Simulation summary

Compound, Space group, Method, "Volume of the unit cell (hexagonal axes, Z = 3) [Å³]", Volume per atom [Å³]
Ca1 La1 Ni1 Si1, R3m, r²SCAN+rVV10, 321.8, 26.82